Calculated properties

Crystal & Symmetry & Theory & Result \\
\hline
Ta2WMoS8 & Cm, monoclinic & PBE+D3(BJ) & volume of the unit cell 433.4 Å³; number of formula units Z 2; volume per atom 18.06 Å³ \\
D019 Ti3In & P63/mmc & HSE12s & volume of the unit cell (8 atoms) 142.6 Å³; volume per atom 17.82 Å³ \\
AlVO4 (aluminum orthovanadate) & P2/c, monoclinic & DFT-r2SCAN & cell volume V (12 atoms) 109.2 Å³ \\
Li12Mg3Si4 & I-43d, cubic & DFT-r2SCAN & conventional cell volume (76 atoms) 1216 Å³; volume per atom 16.00 Å³ \\
LiBC (lithium borocarbide) & P63/mmc, hexagonal & DFT-HSE06 & cell volume 45.18 Å³; number of formula units Z 2 \\
Nb3Sb2Te5 & Pm-3m, cubic & r2SCANh & volume of the conventional unit cell (Z = 4) 960.4 Å³ \\
BaMgS2 & Pnma, orthorhombic & DFT-r2SCAN & unit cell volume (16 atoms) 422.5 Å³; volume per atom 26.40 Å³ \\
W6Cu7 & R-3m, rhombohedral & PET-OMat-S (machine-learned potential) & unit-cell volume (hexagonal axes, Z = 3) 527.3 Å³ \\
Y2Sc5N7 & C2/m, monoclinic & DFT-PBEsol & unit cell volume 336.8 Å³; number of atoms in the cell 28 \\
La2MnO4 & I4/mmm, tetragonal & DFT-PBEsol & conventional cell volume 185.0 Å³; number of formula units Z 2 \\
PdAuIn2 & P-3m1, trigonal & r2SCAN+rVV10 & conventional cell volume (Z = 1) 83.68 Å³; volume per atom 20.92 Å³ \\
ZrCu3NiGa & R3m, rhombohedral & PET-OMat-S (machine-learned potential) & volume of the unit cell (hexagonal axes, Z = 3) 247.8 Å³ \\
Li2Mg3As2S & P4/mmm & DFT-PBE & cell volume V (Z = 1) 145.1 Å³ \\
CuCdI3 & C2/m, monoclinic & vdW-DF2 & unit cell volume 754.6 Å³; number of formula units Z 4 \\
Ba2TaO3N & Immm & DFT-HSE06 & conventional cell volume (Z = 2) 225.7 Å³ \\
Ru6Al5P & Immm, orthorhombic & DFT-HSE06 & unit-cell volume (Z = 2) 307.9 Å³; volume per atom 12.83 Å³ \\